{"formula": "Pt2Y2O7", "sg": "No. 227", "case": "temperature: 300, grain: 50, mass of: Pt, mass: 106.4", "xc": "Boltzmann equation in PET-MAD, on a structure that the potential relaxed and DFT didn't, with Pt's mass set to 106.4", "MLIP-BTE ⟨κ_l⟩ at 300 K with one element assigned a different mass [W m⁻¹ K⁻¹]": 19.16, "κ_L along the highest-κ_L direction with one element's mass modified (BTE, MLIP, 300 K) [W m⁻¹ K⁻¹]": 19.16, "smallest eigenvalue of κ_lat (MLIP, phonon BTE, T = 300 K, one element's mass altered) [W m⁻¹ K⁻¹]": 19.16, "lattice thermal conductivity anisotropy ratio κ_max/κ_min at 300 K (BTE, machine-learned potential, one element's mass changed)": 1.00, "mean lattice thermal conductivity κ_l at 300 K from Boltzmann transport using an ML potential, with all elements monoisotopic and one assigned a different mass [W m⁻¹ K⁻¹]": 19.19, "average phonon linewidth-to-frequency ratio at 300 K from the Boltzmann transport equation using a machine-learned potential with the mass of one element altered [%]": 1.21}